Computed values

1. intermetallic RhNi3 (space group Pm-3m): PET-OMat-S (machine-learned potential) cell volume 46.97 Å³, number of formula units Z 1, volume per atom 11.74 Å³
2. magnesium aluminum tin nitride MgAl3SnN5 (space group C2221): r²SCAN cell volume 467.2 Å³, number of atoms in the cell 40
3. rubidium (space group Im-3m): SevenNet-0 (machine-learned potential) cell volume (2 atoms) 204.2 Å³
4. LaCr2Si2C (space group P4/mmm): MACE-MPA-0 (machine-learned potential) cell volume (Z = 1) 87.90 Å³, volume per atom 14.65 Å³
5. sodium trihydrogen selenite (space group P21/c): revTPSS cell volume 307.9 Å³, number of formula units Z 2
6. calcite-type chromium borate: r²SCAN+U cell volume (hexagonal axes, 30 atoms) 260.4 Å³
7. CrB-type yttrium monosilicide (space group Cmcm): RPBE cell volume 177.4 Å³, number of formula units Z 4
8. cesium thallium molybdenum chloride CsTl2MoCl6 (space group P21/c): r²SCAN+U+rVV10 cell volume 611.2 Å³, number of formula units Z 2
9. La6P2Se3S (space group C2): GGA-PBEsol cell volume 638.4 Å³, number of formula units Z 2, volume per atom 26.60 Å³
10. indium silver telluride InAgTe2 (space group P-421m): PET-OMAD-S (machine-learned potential) cell volume 223.1 Å³, number of atoms in the cell 8
11. intermetallic La2Ir (space group Fm-3m): r²SCAN cell volume (12 atoms) 355.6 Å³, volume per atom 29.63 Å³
12. scandium aluminum molybdenum oxide ScAl2MoO6 (space group P-3m1): r²SCAN+U cell volume (10 atoms) 104.6 Å³
13. indium gallium oxide In2Ga4O9 (space group P-1): r²SCAN cell volume 351.3 Å³, number of formula units Z 2
14. silicon: SCC-DFTB (tight binding) cell volume 162.7 Å³, number of atoms in the cell 8
15. zirconium vanadium nitride ZrVN2 (space group P-3m1): r²SCAN (remark: doubtful) cell volume (Z = 1) 43.17 Å³
16. CuSr2O2Br2 (space group I4/mmm): r²SCANh cell volume (14 atoms) 283.5 Å³, volume per atom 20.25 Å³
17. sodium chromium phosphide NaCrP (space group P4/nmm): r²SCAN+rVV10 cell volume 105.5 Å³, number of atoms in the cell 6
18. Ti3Ge2O10 (space group Cmm2): HSE cell volume 594.0 Å³, number of atoms in the cell 60, volume per atom 9.900 Å³
19. ZnGeCl4 (space group P21/m): r²SCAN+D4 cell volume (12 atoms) 332.8 Å³
20. Li4TaO5 (space group I4/m): r²SCAN cell volume 180.4 Å³, number of atoms in the cell 20, volume per atom 9.020 Å³
21. intermetallic Mo4CuPt2Ni (space group Amm2): MACE-MPA-0 (machine-learned potential) cell volume (Z = 2) 230.8 Å³
22. LaIrSn3 (space group I4mm): GGA-PBEsol cell volume (Z = 2) 246.8 Å³, volume per atom 24.68 Å³
23. LaSrPS (space group R3m): GGA-PBEsol cell volume (hexagonal axes) 323.8 Å³, number of atoms in the cell 12
24. PbO-type iron telluride: rev-vdW-DF2 cell volume 84.54 Å³, number of formula units Z 2
25. Ni2CuAl4 (space group R3m): EAM (force field) (remark: doubtful: it relaxed to a cell whose proportions differ from the given one's by over 8%) cell volume (hexagonal axes) 303.0 Å³, number of atoms in the cell 21
26. vanadium sulfide V5S4 (space group I4/m): r²SCAN cell volume 252.6 Å³, number of formula units Z 2
27. lead aluminum zirconium oxide PbAl2ZrO6 (space group R32): r²SCAN cell volume (hexagonal axes, Z = 3) 313.9 Å³
28. strontium yttrium selenide Sr2Y2Se5 (space group Pnnm): r²SCAN+rVV10 cell volume (Z = 4) 1014 Å³
29. zinc-blende SiGe (space group F-43m): r²SCAN cell volume 171.6 Å³, number of atoms in the cell 8
30. intermetallic MnZn4 (space group Im-3m): SevenNet-0 (machine-learned potential) (remark: not the ground state) cell volume (Z = 2) 173.1 Å³
31. Ag2CaSiSeS3 (space group P1): GGA-PBEsol cell volume 169.4 Å³, number of formula units Z 1
32. strontium carbonate (space group Imm2): GGA-PBEsol cell volume (Z = 2) 134.6 Å³, volume per atom 13.46 Å³